DFT-r2SCAN run on MnOs(CN)2 (R-3m) finished: conventional cell volume (hexagonal axes, 18 atoms) = 203.2 Å³
r2SCAN+rVV10 run on Cd2Ga3P3Se2 (P-42m) finished: cell volume V = 1845 Å³, number of atoms in the cell = 80, volume per atom = 23.06 Å³
DFT (LDA) run on Pb2CGe (P6_3mc) finished: unit-cell volume = 182.8 Å³, number of atoms in the cell = 8
r2SCAN+D4 run on WO2(SeO3) (P2_1/m) finished: unit cell volume = 195.2 Å³, number of formula units Z = 2